Simulation summary

According to PET-OMat-S (machine-learned potential), Si2GeSn [P3m1] has a unit cell volume of 98.89 Å³, a number of formula units Z of 1 and a volume per atom of 24.72 Å³.

At the r2SCAN+rVV10 level, Th2C [R-3m] shows a unit cell volume (hexagonal axes) of 221.5 Å³ and a number of formula units Z of 3.

At the DFT (PBEsol) level, SnO2 [P42/nmc] shows a unit cell volume of 67.98 Å³ and a number of formula units Z of 2.

At the Stillinger-Weber (force field) level, Cd2HgZnS4 [Amm2] shows a unit cell volume of 377.7 Å³, a number of formula units Z of 2 and a volume per atom of 23.60 Å³.

According to r2SCAN+rVV10, AgGaSnTe4 [I-4] has a unit cell volume (14 atoms) of 462.7 Å³.

At the DFT (PBE) level, L21 Co2TiAl shows a unit cell volume of 198.4 Å³ and a number of formula units Z of 4.

According to r2SCAN meta-GGA, K4Pb9 [P21/m] has a unit cell volume of 2052 Å³, a number of formula units Z of 4 and a volume per atom of 39.47 Å³.

At the SCAN+rVV10 level, Ti2AlN [P63/mmc] shows a unit cell volume of 103.9 Å³ and a number of formula units Z of 2.

At the r2SCAN+U level, NiSb2O6 [P42/mnm] shows a unit cell volume of 201.1 Å³ and a number of formula units Z of 2.

According to MS2, Nb2TiPdSi4 [Pm] has a unit cell volume of 120.2 Å³ and a number of atoms in the cell of 8.

At the r2SCAN meta-GGA level, TaMn3Cr2 [Cmmm] (remark: doubtful) shows a unit cell volume of 174.5 Å³ and a number of atoms in the cell of 12.

At the HISS+SOC level, V5Tl [Cmmm] shows a unit cell volume of 171.2 Å³ and a number of atoms in the cell of 12.

According to PET-OMat-S (machine-learned potential), Mg4PbP2Sb2 [P4/mmm] has a unit cell volume of 248.4 Å³ and a number of atoms in the cell of 9.

According to PET-OMat-S (machine-learned potential), CuAu-ordered AlGaAs2 has a unit cell volume of 94.72 Å³, a number of formula units Z of 1 and a volume per atom of 23.68 Å³.

According to SOGGA11, Ni3Ag3Ga2 [Pmmm] has a unit cell volume of 119.7 Å³ and a number of atoms in the cell of 8.

According to OFR2, CoNiAs [F-43m] has a unit cell volume (Z = 4) of 153.7 Å³.

At the revPBE level, chrysoberyl (BeAl2O4) shows a unit cell volume of 238.6 Å³ and a number of formula units Z of 4.

According to r2SCAN meta-GGA, BeCdZn2Se4 [Pmm2] has a unit cell volume of 181.1 Å³ and a number of formula units Z of 1.

At the r2SCAN meta-GGA level, Lu6NbO12 [R-3] shows a unit cell volume (hexagonal axes, Z = 3) of 725.2 Å³.

At the HSE06 hybrid DFT level, Ti4NiZn [P4/mmm] shows a unit cell volume of 91.64 Å³ and a number of formula units Z of 1.

At the DFT-LDA level, MoPt2-type VNi2 shows a unit cell volume (Z = 2) of 63.88 Å³.

According to r2SCAN meta-GGA, La3Ni13B2 [P6/mmm] has a unit cell volume of 238.7 Å³ and a number of atoms in the cell of 18.

At the r2SCAN meta-GGA level, Cs2Cd2InAlTe6 [C2/c] shows a unit cell volume of 3850 Å³, a number of atoms in the cell of 96 and a volume per atom of 40.10 Å³.

According to r2SCANh, Mn4GeSe2 [I4/mmm] has a unit cell volume of 312.6 Å³ and a number of atoms in the cell of 14.